| Crystal | Space group | Functional | Result |
|---|---|---|---|
| chalcopyrite silver gallium selenide | - | rev-vdW-DF2 | cell volume V (Z = 4) 402.9 Å³ |
| Mg30CdZnO32 | P4/mmm, #123 | DFT (r2SCAN) | volume of the unit cell (Z = 1) 604.8 Å³ |
| Ta3Sn2PbSe6 | P-62m, #189 | DFT (r2SCAN) | cell volume V 288.4 Å³; number of atoms in the cell 12; volume per atom 24.04 Å³ |
| ZnBe4S5 | Cmc21, #36 | hybrid DFT (HSE06) | unit cell volume 613.2 Å³; number of formula units Z 4 |
| Y5Mg16Cu5 | Cmcm, #63 | DFT (r2SCAN) | conventional cell volume (104 atoms) 2272 Å³ |
| GdHBr | R3m, #160 | r2SCAN+rVV10 | unit cell volume (hexagonal axes) 180.4 Å³; number of atoms in the cell 9; volume per atom 20.04 Å³ |
| lithium borocarbide (LiBC) | P63/mmc, #194 | r2SCAN+rVV10 | unit cell volume (6 atoms) 45.30 Å³; volume per atom 7.550 Å³ |
| Al2CS | Pna21, #33 | DFT (r2SCAN) | unit-cell volume (Z = 4) 243.8 Å³ |